First-principles data

compound & symmetry & functional & result \\
\hline
Pb3ZnS2Se2 & No. 8 & PBEsol & volume of the conventional unit cell 486.9 Å³; number of atoms in the cell 16 \\
FePd9 & No. 187 & PET-OMat-S (machine-learned potential) & volume of the conventional unit cell 150.8 Å³; number of atoms in the cell 10; volume per atom 15.08 Å³ \\